Ba5Ho8Zn4O21 (I4/m) by r²SCAN -> distance to the next valence band 0.01 eV
K₂PbBe₂F₈ (R3̄m), holes in the valence band by r²SCAN + spin-orbit coupling (remark: The holes are so heavy that they may hop rather than move in bands, which the calculation assumes) -> Seebeck coefficient at 900 K (doping 1e+18 per cm³) 831 μV/K, Seebeck coefficient at 900 K (doping 1e+19 per cm³) 632 μV/K, Seebeck coefficient at 900 K (doping 1e+20 per cm³) 433 μV/K, Seebeck coefficient at 900 K (doping 1e+21 per cm³) 231 μV/K
SrMg₂Rh₄Si₄ (I4̄2m), at 5 GPa by PBEsol+DMFT -> largest lasting moment of a d shell in the paramagnet 0.000 μB, largest instantaneous moment of a d shell 1.103 μB, mass enhancement of the quasiparticles 1.029
SrZn₂GaAl (Imm2) by r²SCAN -> colour CIELAB (L*) 79, colour CIELAB (a*) -6, colour CIELAB (b*) -2, colour CIELAB (C*) 6
AgMn2PaO6 (R3) by r²SCAN+U -> hole mass (in the ab plane) 0.80 m_e, hole mass (along c) 1.1 m_e
Mg₂Pd₂Zn₃ (C2/m) by r²SCAN -> mean Bader basin volume (Mg) 5.9 Å³, mean Bader basin volume (Pd) 24.4 Å³, mean Bader basin volume (Zn) 15.3 Å³
CoNi₈ (I4/mmm) by EAM (force field) -> bulk modulus 180 GPa
PbPdIrO₆ (P3̄1c) by r²SCAN -> sizes of spin moments (with spin-orbit coupling, Ir) 0.79 μB, sizes of spin moments (with spin-orbit coupling, O) 0.15 μB